crystal, symmetry, system, theory, maximum PF/τ at 300 K [×10¹⁰ W/(m K² s)], maximum PF/τ at 600 K [×10¹⁰ W/(m K² s)], maximum PF/τ at 900 K [×10¹⁰ W/(m K² s)]
ordered Ba0.25Sr0.75ZrO3, Pm, electrons, r²SCAN + SOC, 13, 42, 74
Bi2O2S, Pnnm, holes, HSE06 + SOC, 23, 73, 110
YMoN3, P2_1/m, holes, HSE06 + SOC, 20, 46, 61
kyawthuite (BiSbO4), C2/c, electrons, r²SCAN + SOC, 7.0, 16, 25